Simulation summary

| formula | space group | system | theory | remark | result |
|---|---|---|---|---|---|
| ZnInGa3 | Cm | - | DFT-HSE06 | - | formation energy from the elements 0.04 eV/atom |
| YPtTiTe5 | P21/m | - | r2SCAN+rVV10 | - | ρ 7.25 g/cc; energy relative to competing phases 70 meV atom⁻¹; atomization energy per atom 4.39 eV/atom; Fermi-level density of states 0.22 per eV per atom |
| Mg2AgZn16 | R3m | - | DFT-r2SCAN | - | cell volume per atom 15.4 Å3/atom |
| zinc-blende ZnSe | F-43m | aluminum–vacancy complex (Al_Zn–V_Zn) | DFT-HSE06 | - | net spin magnetic moment m_s at defect charge 0 1 Bohr magnetons; net spin magnetic moment m_s at defect charge -1 0 Bohr magnetons |
| cesium hydrosulfide | P21/m | +0.5% equibiaxial strain in (010) | DFT-r2SCAN | - | maximum first-shell bond length around sulfur 1.344 Å |
| Fe2Co5Be | Pbam | (021) face | DFT-r2SCAN | - | surface energy per unit area 2.49 J/m2 |
| ScLaZnIn | F-43m | - | DFT-r2SCAN | - | DOS within ~0.2 eV of E_F 0.795 states/eV per atom; average Fermi velocity 3.208 10⁵ m/s; unscreened plasma energy averaged over polarisation directions 3.280 eV; (ρλ)_avg over directions 18.14 10⁻¹⁶ Ω m² |
| YZn2Al3 | C2/m | - | DFT-r2SCAN | - | unscreened intraband plasma energy 4.60 eV; smallest eigenvalue of the unscreened plasma frequency tensor 3.49 eV; lowest plasmon energy ħω_pl 14.40 eV; Q_LSP (−ε′/ε″) at 633 nm 0.21; α_s (opaque sample) 31 %; luminous transmittance of a 10 nm thick film 13 % |
| TlGeS2 | Pnma | interstitial H, in the growth that favours it most | r2SCAN+rVV10 with HSE06 band edges | - | E_form (E_F at midgap) 0.81 eV |
| RbLiNpBr5 | C2/c | - | r2SCAN+rVV10 | - | distance between the nearest lithium and bromine atoms 2.49 Å; distance between the nearest neptunium and bromine atoms 2.88 Å; distance between the nearest rubidium and bromine atoms 3.35 Å |
| ordered GeI0.5Br1.5 | P-3m1 | - | r2SCAN+rVV10 | - | maximum phonon frequency at Γ (simulation cell) 191.5 cm⁻¹; energy of mixing ΔE_mix (reference states: GeI2 and GeBr2, both in space group P-3m1) 5.444 meV atom⁻¹ |
| La2Ir4AsP3 | P-4m2 | - | DFT-r2SCAN | - | rigidity modulus 80.2 GPa; Young's modulus E 210 GPa; negative ratio of transverse to axial strain 0.31; ρ 11.6 g/cc; K 182 GPa; universal anisotropy index A^U 0.23 |
| CuAlGeSe4 | I-4 | holes in the valence band | HSE06 + spin-orbit coupling | - | Seebeck coefficient at 300 K and a carrier concentration of 1e+18 cm⁻³ 524 μV K⁻¹; Seebeck coefficient at 300 K and a carrier concentration of 1e+19 cm⁻³ 335 μV K⁻¹; Seebeck coefficient at 300 K and a carrier concentration of 1e+20 cm⁻³ 187 μV K⁻¹; Seebeck coefficient at 300 K and a carrier concentration of 1e+21 cm⁻³ 79 μV K⁻¹ |
| ZrPd5Pt2 | Pbam | - | DFT-r2SCAN | - | ω_p 3.51 eV; RMS Fermi velocity 3.17 ×10⁵ m/s; ρ_0λ product 14.9 ×10⁻¹⁶ Ω m²; lowest Drude plasma frequency 2.94 eV; ħω_p (max) 4.15 eV; ρλ product along the best axis 11.7 ×10⁻¹⁶ Ω m² |
| LiMg4Pd4GeSb3 | R3m | - | r2SCAN+rVV10 | - | ρλ product 17.1 10⁻¹⁶ Ω m²; best-axis ρλ product 16.9 10⁻¹⁶ Ω m²; worst-axis ρλ product 17.2 10⁻¹⁶ Ω m²; spin polarization of the current (negative for minority spin) 0.00 % |
| Ca6GeO8 | Fm-3m | - | r2SCAN + spin-orbit coupling | - | valence-band spin splitting 0.00 meV; valence-band spin-splitting constant 0.00 eV Å; conduction-band spin splitting Δ_c 0.00 meV; SOC-induced spin-splitting parameter α (conduction band) 0.00 eV Å |
| CsPbNpO6 | Imma | 237Np Mössbauer spectroscopy | DFT-r2SCAN | - | Np Mössbauer shift δ (w.r.t. NpAl2) -82 mm/s; Np Mössbauer quadrupole coupling constant e²qQ -75.65 mm/s; principal EFG component V_zz at the Np site -38.7 ×10²¹ V/m²; Np-site field-gradient asymmetry parameter 0.22 |
| Hf2BC | Amm2 | - | PET-MAD-S 1.6 (machine-learned potential) | without LO-TO splitting | top zone-centre optical mode 582 cm⁻¹ |
| chalcopyrite copper indium telluride | - | tellurium-on-indium antisite defect (Te_In) | r2SCAN+rVV10 with HSE06 band edges | - | ZPL for capture of a valence-band hole (initial charge state -1) 0.63 eV; lattice relaxation energy for hole capture by the -1 charge state 0.25 eV; mean phonon energy E_ph for capture of a hole by the -1 charge state 8 meV; lower bound on the Huang–Rhys factor S for hole capture in charge state -1 30.1; ΔE_b (classical, nonradiative hole capture, q = -1) 0.14 eV; vertical emission energy for radiative hole capture by the -1 state 0.38 eV |
| EuSbO2I | Cmcm | 121Sb Mössbauer spectroscopy | DFT-r2SCAN | - | Sb Mössbauer shift δ (w.r.t. InSb) -4.36 mm/s; Sb Mössbauer quadrupole coupling constant e²qQ 11.15 mm/s; principal EFG component V_zz at the Sb site -25.4 ×10²¹ V/m²; Sb-site field-gradient asymmetry parameter 0.19 |
| LiBiUS4 | Imma | - | r2SCAN+rVV10 | - | avg. Bader charge (Li) 0.91 e; avg. Bader charge (Bi) 1.38 e; avg. Bader charge (U) 2.13 e; avg. Bader charge (S) -1.10 e |
| Sr3HfFeRuO9 | P3m1 | - | SevenNet-0 (machine-learned potential) | - | cell volume per atom 13.1 Å3/atom |
| In2GaAs2Sb | Cm | - | HISS | - | theoretical electronic band gap 0.45 eV |
| CaZr4Ir5 | P4/mmm | - | DFT-r2SCAN | - | real part of the dielectric function at 633 nm -2.6; imaginary part of the dielectric function at 633 nm 12 |